## Tl2MnU2Se6 (C2/m)
r²SCAN+rVV10 results
calculated band gap with SOC: 0.00 eV